tetragonal PrYH6 (P4/mmm) by r2SCAN (remark: another spin order may be lower) -> magnetic moment 2.09 μB per formula unit
MgV2O3 (P63/mmc) by r²SCAN+U -> magnetic moment 0.00 μB per formula unit
filled skutterudite KRu4Sb12 by r2SCAN -> net moment per formula unit 0.00 μB
orthorhombic KNiAlF6 (Imma) by r2SCAN -> net moment 0.00 μB/formula unit
LuScBe2Ga2 (P3m1) by r2SCAN -> magnetic moment 0.00 μB/formula unit
orthorhombic SiPN (Pnma) by optB86b-vdW -> total magnetic moment per formula unit 0.00 μB
rhombohedral K4PaU3Se8 (R-3m) by r²SCAN+rVV10 -> total spin moment per formula unit 11.00 μB
L21 MnNi2Si by SCAN -> total magnetic moment 4.18 μB per formula unit
tetragonal ZrTc2 (I41/amd) by r2SCAN -> net magnetic moment 0.00 μB per formula unit
tetragonal Ba9Ga4 (I4/m) by r2SCAN -> magnetic moment 0.48 μB/formula unit
BaSrAl8 (P4/mmm) by r2SCAN -> total spin moment per formula unit 0.00 μB
ilmenite-type AgSbO3 by r2SCAN -> magnetic moment 0.00 μB/formula unit
Sr4ZrSn5O16 (Cm) by r²SCANh -> total spin moment per formula unit 0.00 μB
Co5Si (P-3m1) by r2SCAN -> magnetic moment per formula unit 8.47 μB
HoCoC (P42/mmc) by r2SCAN (remark: 4f moments left out) -> total magnetic moment per formula unit 0.00 μB
TbPdC2 (Amm2) by PBEsol+U (remark: another spin order may be lower) -> magnetic moment per formula unit 6.19 μB
orthorhombic CsNaS3 (Cmc21) by r²SCAN+rVV10 -> total spin moment per formula unit 0.00 μB
orthorhombic ZnIn2As2I2 (Pmn21) by r²SCAN+rVV10 -> total spin moment per formula unit 0.00 μB
orthorhombic CeAc3N4 (Pmn21) by r2SCAN -> total magnetic moment 0.00 μB per formula unit
trigonal Mg2CoBr6 (P-31m) by rev-vdW-DF2 (remark: other calculations of this phase find no net moment) -> net magnetic moment 3.00 μB/formula unit
tetragonal K2SrBr4 (I-42d) by HSEsol -> magnetic moment 0.00 μB/formula unit
antiperovskite Co3InN by r2SCAN -> net moment 3.29 μB/formula unit
AmO2 (Fm-3m) by r²SCAN-L -> net magnetic moment 5.00 μB/formula unit
triclinic Li12Fe4NbO3(HPO4)3(PO4)4(OH) (P1) by r²SCAN+U (remark: the magnetic order is undecided) -> magnetic moment 0.00 μB per formula unit